DFT results

DFT-r2SCAN run on BaAg2SnS4 [I222, No. 23] finished: field gradient Vzz (Sn) = 0.20 ×10²¹ V/m², field gradient's asymmetry (Sn) = 0.03, field gradient Vzz (S) = 11.3 ×10²¹ V/m², field gradient's asymmetry (S) = 0.75, quadrupole coupling size (S) = 19.0 MHz, highest NQR line (S) = 10.4 MHz
PET-OMat-S+D3(BJ) (machine-learned potential) run on W2S2SeTe [Cm], sheet, 1 layer finished: cleavage energy = 0.51 J/m2
PBEsol+U run on RbNiC2N2Cl [I4/mmm, No. 139] finished: largest spin moment on one atom = 1.770 μB
DFT-r2SCAN run on Mg2Ag9Zn [P4/mmm, No. 123] finished: field gradient Vzz (Mg) = 0.06 ×10²¹ V/m², field gradient's asymmetry (Mg) = 0.00, quadrupole coupling size (Mg) = 0.309 MHz, highest NQR line (Mg) = 0.093 MHz, field gradient Vzz (Zn) = -0.34 ×10²¹ V/m², field gradient's asymmetry (Zn) = 0.00
r²SCAN with HSE06 band edges run on Lu6WO12 [R-3, No. 148], W on the Lu site (W_Lu) (remark: further charges may be stable) finished: unpaired electrons (charge +3) = 0.00, unpaired electrons (charge +2) = 1
r²SCAN+rVV10 run on ML antimonene contacted by TiN(100) finished: unrelaxed work of separation = 0.609 J/m², spacing = 3.09 Å, work function of the contact = 2.822 eV, change of vacuum level on adding the sheet = 0.920 eV
r²SCAN+rVV10 run on amorphous B78H22 at 1.967 g/cm³ (remark: a learned potential made the glass; the alloy has partly unmixed; this method failed its lab check; its conductivities tend to be low) finished: Allen-Feldman thermal conductivity (600 K) = 1.37 W/(m K)
AM05 run on TiMo3 [Fm-3m, No. 225], Sc substituting for Ti (Sc_Ti), 1/8 substitution (remark: doubtful: it includes the strain energy of another functional's geometry) finished: substitution energy = 1.11 eV